First-principles data

| compound | space group | method | remark | net moment [μB/formula unit] |
|---|---|---|---|---|
| tetragonal FePd5CuIn | No. 123 | r2SCAN meta-GGA | - | 4.25 |
| SnGeSiS6 | P6322 | r²SCAN+rVV10 | - | 0.00 |
| tetragonal Na2PdC2 | No. 123 | r2SCAN meta-GGA | - | 0.00 |
| tetragonal Pd5InSe | No. 123 | r²SCAN+rVV10 | - | 0.00 |
| rhombohedral BaPb2As2 | No. 166 | rev-vdW-DF2 | - | 0.00 |
| MnVWTe6 | P3m1 | r2SCAN meta-GGA | the magnetic order is undecided | 4.20 |
| orthorhombic silicon carbide | No. 61 | HSE06 hybrid DFT | - | 0.00 |
| monoclinic Hf2CuP | No. 11 | r2SCAN meta-GGA | - | 0.00 |
| Cs7Ag3 | P-3m1 | DFT (PBEsol) | - | 0.00 |
| orthorhombic Co7LiCu4 | No. 25 | HSE06 hybrid DFT | another spin order may be lower | 13.02 |
| triclinic Ag16PdSn7Se16S8 | No. 1 | r²SCAN+rVV10 | - | 0.00 |
| TiSn2O4 | P42/mbc | HSEsol | - | 0.00 |
| rhombohedral Zn2FeRuO6 | No. 146 | r²SCAN+U | - | 2.0 |
| rhombohedral MoHg6As7P7 | No. 146 | r²SCAN+rVV10 | - | 0.00 |
| triclinic Na17CaDy7Cl40 | No. 1 | r²SCAN+rVV10 | 4f moments left out | 0.00 |
| tetragonal Hg2SnGeAs4 | No. 82 | r²SCAN+rVV10 | - | 0.00 |
| hexagonal Cr4ZnAlC2 | No. 187 | r2SCAN meta-GGA | - | 0.00 |
| LaPd5 | Cmmm | r2SCAN meta-GGA | - | 0.00 |
| cubic HfMnRhFe | No. 216 | r2SCAN meta-GGA | another spin order may be lower | 5.24 |
| orthorhombic In2HfO5 | No. 62 | r2SCAN meta-GGA | - | 0.00 |
| tetragonal zirconium silicon telluride | No. 129 | DFT (PBE) | - | 0.00 |
| monoclinic Mn2CrSbS6 | No. 9 | r²SCAN+rVV10 | the magnetic order is undecided | 6.34 |
| Fe2Ni | Fd-3m | r2SCAN meta-GGA | another spin order may be lower | 5.70 |
| trigonal Cd3In2Se6 | No. 156 | r²SCAN+rVV10 | - | 0.00 |
| orthorhombic MnFe5Co6 | No. 65 | DFT (PBEsol) | doubtful; another spin order may be lower | 15.36 |
| hexagonal Ta2Co12P7 | No. 174 | r2SCAN meta-GGA | - | 9.20 |
| monoclinic Ni16Ge14BAs | No. 6 | r2SCAN meta-GGA | - | 0.00 |
| orthorhombic Cs2ZnSiTe4 | No. 21 | r2SCAN meta-GGA | - | 0.00 |
| tetragonal zinc chromite | No. 141 | r2SCAN meta-GGA | - | 0.00 |
| monoclinic TiCrSi4 | No. 3 | r2SCAN meta-GGA | - | 0.00 |
| hexagonal Ir3PtSb4 | No. 194 | r2SCAN meta-GGA | - | 0.00 |
| trigonal Fe2In3 | No. 164 | HSE06 hybrid DFT | another spin order may be lower | 4.86 |